Simulation summary

Within r2SCAN+U, VMnSb2O8 (space group Cmmm, orthorhombic) is found to have an E_hull of 38 meV atom⁻¹, a volumetric mass density of 5.92 g cm⁻³ and a spin-orbit-corrected formation energy per atom of -1.928 eV/atom.

Bi5O7F (space group C2/m, monoclinic) was studied in r2SCAN+rVV10, where its electron band mass equals 1.10 m0.

Within DFT (r2SCAN), VNi2Si2 (space group I4/mmm) is found to have a DOS near E_F (about ±0.2 eV) of 0.312 states/eV per atom, a spin polarization near E_F of -55.56 % and a max. atomic spin moment m_s of 1.083 μ_B.

PtZn2Br8 (space group C2/m, monoclinic) was studied in r2SCAN+rVV10, where its E_hull equals 30 meV atom⁻¹, its cohesion energy equals 2.61 eV/atom, its volumetric mass density equals 5.09 g cm⁻³ and its spin-orbit-corrected formation energy per atom equals -0.662 eV/atom.

Within DFT (r2SCAN), Zn2SnSiAs4 (space group I-42m) is found to have a zinc phonon band centre of 153 cm^-1, a tin phonon band centre of 134 cm^-1, a silicon phonon band centre of 330 cm^-1 and an arsenic phonon band centre of 178 cm^-1.

Within r2SCAN+rVV10, alpha-BiI (space group C2/m) is found to have a B_0 of 16 GPa.

CaMg2Al (space group Cmcm) was studied in DFT (r2SCAN), where its N_3d(E_F) of Ca in states/(eV·Ca atom) equals 0.53 and its N_3p(E_F) of Al in states/(eV·Al atom) equals 0.72.

MnBaP2O7 (space group P-1, triclinic) was studied in r2SCAN+U, where its magnetic transition temperature from mean-field theory (MFT) equals 11 K, its Weiss temperature equals -11 K, its bandwidth of the spin-wave dispersion equals 1.2 meV, its maximum spin-wave velocity equals 0.92 km s⁻¹ and its lowest magnon velocity equals 0.10 km s⁻¹.

Within DFT (PBEsol), GeO2 (space group P21/c) is found to have a lowest zone-center optical phonon frequency (negative if imaginary) of 31.62 cm^-1.

Within r2SCAN+rVV10 shifted to the HSE06 gap, Ag3Rb3P2 (space group R-3m, rhombohedral) is found to have a calculated offset of the absorption onset above the band gap of 0.02 eV, an energy at which direct absorption first reaches 10 per micrometre of 2.48 eV, an α_direct at λ = 589 nm of 2.9 per μm and a limiting efficiency of a 0.5-micrometre-thick solar cell based on the direct absorption spectrum of 22.0 %.

The (0001) surface of AgSbTeO6 (space group P-31c, trigonal) (terminated by half a plane of Ag over 3 O) was studied in DFT (r2SCAN), where its direction-averaged surface stress (tensile positive) equals -0.6 N/m.

Within r2SCAN+SOC, electrons in AlGaAg2O4 (space group P-3m1, trigonal) is found to have a S (300 K, doping 1e+18 cm⁻³) of -394 μV K⁻¹, a S (300 K, doping 1e+19 cm⁻³) of -204 μV K⁻¹ and a S (300 K, doping 1e+20 cm⁻³) of -66 μV K⁻¹.

The (10-1) surface of C10H14N2O8P2Zn2 (space group P21/c) (ending in half a plane of H over HO (out of HO2), HP, CH, CO2, H, ZnN, C, C, C, C, C, C, ZnN, H, CO2, CH, H, HP, HO2 and 2 H, from the bulk band edges) was studied in hybrid DFT (HSE06), where its surface IP equals 7.51 eV.

Cr2ZnO7 (space group P2_1, monoclinic) was studied in DFT (r2SCAN), where its conduction-band Fröhlich electron–phonon coupling constant equals 7.10, its dimensionless Fröhlich hole–phonon coupling constant equals 6.21 and its mean LO phonon frequency ω_LO equals 41 meV.

ZrLaAs2 (space group R-3m, rhombohedral) was studied in DFT (r2SCAN), where its B_0 equals 95 GPa.

Within DFT (r2SCAN), Pd8InSb2 (space group Cm) is found to have a V_zz(In) of 13.7 ×10²¹ V/m², a η of the EFG at In of 0.36, a modulus of the indium nuclear quadrupole coupling e²Qq/h of 256 MHz, a frequency of the uppermost In NQR line of 42.3 MHz, a V_zz(Sb) of -6.23 ×10²¹ V/m² and a η of the EFG at Sb of 0.49.

Within hybrid DFT (HSE06), Pt2Cs3O4 (space group Cmcm, orthorhombic) is found to have a max abs(m) in Pt atomic spheres of 0.30 μ_B and a max abs(m) in O atomic spheres of 0.10 μ_B.

Within DFT-LDA, PbCd2Se2Te (space group P3m1, trigonal) is found to have a direction-averaged hole mass m_h (harmonic mean) of 0.372 m0.

NiPt2Te4 (space group C2/m) was studied in DFT (r2SCAN), where its V_zz(Ni) equals -3.90 ×10²¹ V/m², its η of the EFG at Ni equals 0.63, its modulus of the nickel nuclear quadrupole coupling e²Qq/h equals 15.3 MHz and its frequency of the uppermost Ni NQR line equals 8.12 MHz.

TiNi2Na2S4 (space group C2/m, monoclinic) was studied in r2SCAN+SOC, where its orbital moment μ_L of Ni for b-axis magnetisation equals 0.063 μ_B.

MgTaRu2 (space group Fm-3m) was studied in PET-OMAD-S (machine-learned potential), where its B_0 equals 200 GPa.

BaAgSeF (space group P4/nmm) (+2% uniaxial strain along [100]) was studied in GLLB-SC, where its calculated direct gap E_g,dir equals 2.559 eV.

Fr5HF4 (space group I4/m, tetragonal) was studied in DFT (r2SCAN), where its low-frequency dielectric constant equals 9.9.

DyHIBr (space group R3m, rhombohedral) was studied in r2SCAN+rVV10 (remark: 4f levels left out), where its E_hull equals 7 meV atom⁻¹, its volumetric mass density equals 6.38 g cm⁻³ and its spin-orbit-corrected formation energy per atom equals -1.566 eV/atom.